When orthorhombic Zr3Mo (Immm, orthorhombic) is calculated with r2SCAN meta-GGA, the unit cell volume (Z = 2) is 168.7 Å³ and the volume per atom is 21.08 Å³.

We ran PET-MAD-S 1.6 (machine-learned potential) on CaTeF6 (C2/m) and found that its unit cell volume is 300.0 Å³, its number of formula units Z is 2 and its volume per atom is 18.75 Å³.

We ran DFT (PBEsol) on rhombohedral Cu6Se (R-3m, rhombohedral) and found that its unit cell volume (hexagonal axes, 21 atoms) is 264.4 Å³.

We ran MACE-MPA-0 (machine-learned potential) on monoclinic FeVSi2 (P2_1, monoclinic) and found that its unit cell volume (Z = 2) is 95.86 Å³.

We ran r2SCAN meta-GGA on orthorhombic TaMoN2 (Pmma, orthorhombic) and found that its unit cell volume is 82.92 Å³ and its number of atoms in the cell is 8.

We ran r2SCAN meta-GGA on tetragonal Rh8CuNi (P4/mmm, tetragonal) and found that its unit cell volume (Z = 1) is 132.8 Å³ and its volume per atom is 13.28 Å³.

We ran r2SCAN meta-GGA on monoclinic Ni6Sn5 (C2/c, monoclinic) and found that its unit cell volume is 705.8 Å³ and its number of atoms in the cell is 44.

When tetragonal Fe8Co2Al9Si (P4/m, tetragonal) is calculated with r2SCAN meta-GGA, the unit cell volume (20 atoms) is 242.8 Å³.